DFT results

compound & symmetry & case & theory & remark & energy relative to the ferromagnetically initialized configuration [meV per V atom] \\
\hline
V2GeO6 & C2/m & spin-unpolarized & WC & doubtful: it includes the strain energy of another functional's geometry & 54.75 \\